Calculated properties

Formula  Symmetry  Theory  Result
Mg2AgGa  P4/mmm  r2SCAN  energy above the hull (EAH) 30 meV/atom; cohesive energy per atom 2.44 eV per atom; density of states at the Fermi level 0.30 per eV per atom; bare Sommerfeld coefficient 2.80 mJ/(mol K²); mass per unit volume 5.14 g/cm³
TlMn2Se4  P2/m  r2SCAN+rVV10  energy above the hull (EAH) 29 meV/atom; cohesive energy per atom 3.52 eV per atom; density of states at the Fermi level 0.39 per eV per atom; bare Sommerfeld coefficient 6.51 mJ/(mol K²); mass per unit volume 5.94 g/cm³; DFT+SOC formation energy -0.631 eV per atom
TiWCu  P4/nmm  r2SCAN  energy above the hull (EAH) 0.0 meV/atom; cohesive energy per atom 5.64 eV per atom; density of states at the Fermi level 0.51 per eV per atom; bare Sommerfeld coefficient 3.57 mJ/(mol K²); mass per unit volume 11.21 g/cm³; DFT+SOC formation energy -0.115 eV per atom
Sc4Ir2PtZn  R-3m  r2SCAN  energy above the hull (EAH) 12 meV/atom; cohesive energy per atom 5.69 eV per atom; density of states at the Fermi level 0.39 per eV per atom; bare Sommerfeld coefficient 7.44 mJ/(mol K²); mass per unit volume 9.95 g/cm³; DFT+SOC formation energy -0.991 eV per atom
Tm15S22  C2/m  r2SCAN  energy above the hull (EAH) 13 meV/atom; density of states at the Fermi level 0.06 per eV per atom; bare Sommerfeld coefficient 5.5 mJ/(mol K²); mass per unit volume 6.55 g/cm³
BaAgAu2Ga  I-4m2  r2SCAN  energy above the hull (EAH) 68 meV/atom; cohesive energy per atom 3.41 eV per atom; density of states at the Fermi level 0.38 per eV per atom; bare Sommerfeld coefficient 4.45 mJ/(mol K²); mass per unit volume 9.87 g/cm³; DFT+SOC formation energy -0.497 eV per atom
LaY9Sc2  P4/mmm  r2SCAN  energy above the hull (EAH) 76 meV/atom; cohesive energy per atom 4.01 eV per atom; density of states at the Fermi level 1.18 per eV per atom; bare Sommerfeld coefficient 33.4 mJ/(mol K²); mass per unit volume 4.39 g/cm³
LaZrNi2P2  P-3m1  r2SCAN  energy above the hull (EAH) 29 meV/atom; cohesive energy per atom 5.52 eV per atom; density of states at the Fermi level 0.65 per eV per atom; bare Sommerfeld coefficient 9.12 mJ/(mol K²); mass per unit volume 6.71 g/cm³
MnPd8Cu2  C2/m  r2SCAN  energy above the hull (EAH) 14 meV/atom; cohesive energy per atom 4.16 eV per atom; density of states at the Fermi level 0.82 per eV per atom; bare Sommerfeld coefficient 21.2 mJ/(mol K²); mass per unit volume 10.88 g/cm³
VW4Si10  I4/mmm  r2SCAN  energy above the hull (EAH) 10 meV/atom; cohesive energy per atom 5.88 eV per atom; density of states at the Fermi level 0.18 per eV per atom; bare Sommerfeld coefficient 6.5 mJ/(mol K²); mass per unit volume 8.92 g/cm³; DFT+SOC formation energy -0.314 eV per atom
LaCo2Ni3  Cmmm  r2SCAN  energy above the hull (EAH) 51 meV/atom; cohesive energy per atom 4.68 eV per atom; density of states at the Fermi level 0.54 per eV per atom; bare Sommerfeld coefficient 7.68 mJ/(mol K²); mass per unit volume 8.29 g/cm³
Pd5Pt6Al  Immm  r2SCAN  energy above the hull (EAH) 8 meV/atom; cohesive energy per atom 5.11 eV per atom; density of states at the Fermi level 1.22 per eV per atom; bare Sommerfeld coefficient 34.6 mJ/(mol K²); mass per unit volume 16.04 g/cm³; DFT+SOC formation energy -0.259 eV per atom
ordered Sr0.5Ca0.5  Pmma  r2SCAN  energy above the hull (EAH) 0.0 meV/atom; cohesive energy per atom 1.95 eV per atom; density of states at the Fermi level 0.47 per eV per atom; bare Sommerfeld coefficient 1.11 mJ/(mol K²); mass per unit volume 2.14 g/cm³
Mg4IrPdIn2  P-6m2  r2SCAN  energy above the hull (EAH) 3 meV/atom; cohesive energy per atom 3.27 eV per atom; density of states at the Fermi level 0.48 per eV per atom; bare Sommerfeld coefficient 9.12 mJ/(mol K²); mass per unit volume 6.65 g/cm³; DFT+SOC formation energy -0.412 eV per atom
La4Ag2AuGa  R-3m  r2SCAN  energy above the hull (EAH) 25 meV/atom; cohesive energy per atom 3.97 eV per atom; density of states at the Fermi level 0.80 per eV per atom; bare Sommerfeld coefficient 15.12 mJ/(mol K²); mass per unit volume 7.90 g/cm³; DFT+SOC formation energy -0.516 eV per atom
BaSrSb  P4/nmm  r2SCAN+rVV10  energy above the hull (EAH) 51 meV/atom; cohesive energy per atom 3.39 eV per atom; density of states at the Fermi level 0.10 per eV per atom; bare Sommerfeld coefficient 0.72 mJ/(mol K²); mass per unit volume 4.79 g/cm³; DFT+SOC formation energy -1.070 eV per atom